r²SCAN+U predicts that SrFeGe₂O₆ [C2/c, #15] has a magnetic moment of 0.00 μB/atom.
DFT-r2SCAN gives LaLuO₃ [P3m1, #156] a magnetic moment of 0.00 μB/atom.
rev-vdW-DF2 predicts that a two-dimensional (2D) nanosheet of alpha-SnO [P4/nmm, #129] (number of layers: 3) has a cleavage energy of 0.42 J/m2.
r²SCAN+U predicts that K2NiRhO6 [C2/c] has a density of 3.90 g/cm³ and an energy above competing phases of 59 meV/atom.
LDA against the same structure gives KNbF₆ [P-31c, #163] (compare: structure) an energy in LDA above the lower structure in its try's report of 22 meV per atom.
DFT-HSE06 gives RbCuPdSe₅ [P2₁/m, #11] a calculated least direct gap of 1.85 eV.
vdW-DF-cx gives AuAgCd₂ [Fm-3m, #225] a calculated band gap of 0.00 eV.
r²SCAN+rVV10 predicts that AlCl2F [Immm] has a density of 2.70 g/cm³, an energy above competing phases of 21 meV/atom and a cohesive energy of 4.33 eV/atom.
PW91 gives TiAgAl₂ [P4/mmm, #123] a volume of 16.4 Å³/atom.
PBE+D4 gives zinc-blende AlP [F-43m] (+1.5% shear strain between [001] and [110]) an energy relative to the unstrained cell of 0.884 meV/atom and a shear stress of 0.934 GPa.
r²SCAN+rVV10 gives CsSbTeSe [Pm] a magnetic moment of 0.00 μB/atom.
DFT-PBEsol predicts that Hf₂GeO₆ [P-3m1, #164] has a mean electronic relative permittivity of 5.860, a long-wavelength refractive index (mean over directions) of 2.421 and a birefringence (extraordinary less ordinary index) of -0.054.
DFT-r2SCAN predicts that BiB₅O₉ [P1, #1] has a formation energy of -2.33 eV/atom.
DFT-r2SCAN gives GeOsS [Pmn21] a static dielectric constant of 27.5.
r²SCAN+rVV10 predicts that CaRuSi [P4/nmm, #129] has a volume of 19.8 Å³/atom.
PET-OMat-S (machine-learned potential) gives Ga2AlAs3 [I-4m2] (on the lattice of Ga2AlP3) a lowest optical phonon at the zone centre (negative if imaginary) of 54.96 cm⁻¹.